First-principles data

Compound  Space group  Functional  Remark  Result
Sn₂Mg  Fddd  r²SCAN  -  volume of the conventional unit cell 596.2 Å³; number of formula units Z 8
Cu₂V₃  I4/mmm  mBEEF  -  volume of the conventional unit cell (Z = 2) 125.0 Å³; volume per atom 12.50 Å³
CuGa3  P4/mmm  r²SCAN  -  volume of the conventional unit cell (4 atoms) 61.84 Å³
HgPt₃O₆  Cmmm  r²SCAN  -  volume of the conventional unit cell (20 atoms) 238.7 Å³
Ti₂ZrHfO₈  P2  PBEsol  -  volume of the conventional unit cell (12 atoms) 152.0 Å³
NiCo₂Mn  Pmm2  MEAM (force field)  -  volume of the conventional unit cell (Z = 1) 45.02 Å³
VTi₃Si₄  Pmmm  PBEsol  -  volume of the conventional unit cell 110.1 Å³; number of formula units Z 1; volume per atom 13.76 Å³
Ru2NiAl3  Cmmm  PET-OMat-S (machine-learned potential)  -  volume of the conventional unit cell 156.8 Å³; number of formula units Z 2
Si₂S₃  R3̄m  rev-vdW-DF2  -  volume of the conventional unit cell (hexagonal axes, 15 atoms) 261.4 Å³
α-SnO  P4/nmm  r2SCAN+rVV10  -  volume of the conventional unit cell 68.64 Å³; number of atoms in the cell 4
KBrF  I4/mmm  r²SCAN  -  volume of the conventional unit cell (12 atoms) 285.9 Å³
InLi₂RbBr₆  R3̄  PBEsol  -  volume of the conventional unit cell (hexagonal axes) 962.2 Å³; number of formula units Z 3; volume per atom 32.07 Å³
Al₂GaScO₆  R3  MACE-MPA-0 (machine-learned potential)  -  volume of the conventional unit cell (hexagonal axes, Z = 3) 293.9 Å³; volume per atom 9.795 Å³
ordered W₀.₅Mo₀.₅Al  Cmmm  MS2  -  volume of the conventional unit cell 121.3 Å³; number of atoms in the cell 8
Al₄Rh₃Cu  Im3̄m  r²SCAN  -  volume of the conventional unit cell 211.1 Å³; number of atoms in the cell 16; volume per atom 13.19 Å³
W2N  Pmmn  r2SCAN+SOC  -  volume of the conventional unit cell (6 atoms) 72.43 Å³; volume per atom 12.07 Å³
MoZr₂Mg  P4/mmm  SOGGA11  doubtful: it relaxed to a cell whose proportions differ from the given one's by over 8%  volume of the conventional unit cell (4 atoms) 86.22 Å³
AlSc₄YN₆  P3m1  r²SCAN  -  volume of the conventional unit cell 136.7 Å³; number of atoms in the cell 12
AgPd₄Ni₃  P4/mmm  r²SCAN  -  volume of the conventional unit cell 109.5 Å³; number of formula units Z 1
PdAcGe₃  I4mm  PBEsol  -  volume of the conventional unit cell (10 atoms) 205.7 Å³
CsRb2ScF6  Fm-3m  LDA  -  volume of the conventional unit cell (40 atoms) 813.1 Å³; volume per atom 20.33 Å³
PdRh₅  P4/mmm  PET-OMAD-S (machine-learned potential)  -  volume of the conventional unit cell 81.95 Å³; number of atoms in the cell 6
HgSO4  Pmn21  vdW-DF-cx  -  volume of the conventional unit cell (Z = 2) 154.3 Å³
TiCa₄N₄  P1̄  HSE06  -  volume of the conventional unit cell (Z = 2) 281.5 Å³; volume per atom 15.64 Å³